When C11H19NO [P21] is calculated with HSE06, the computed VBM–CBM gap is 5.49 eV.
We ran r2SCAN with HSE06 band edges on a calcium-on-strontium antisite defect in Sr3CaHf4O12 [Pm] (1a site, fractional coordinates 0.48, 0, 0.51, growth limit where the defect forms most readily) (remark: further charges may be stable) and found that its formation energy at the VBM for charge state 0 is 0.15 eV.
Experiment gives AgAlS2 (chalcopyrite, I-42d) a band gap of 3.13 eV. When AgAlS2 [Pna21] is calculated with HSE06, the computed VBM–CBM gap is 3.32 eV.
When PdS6F2 [C2/m] is calculated with HSE06, the computed VBM–CBM gap is 2.29 eV.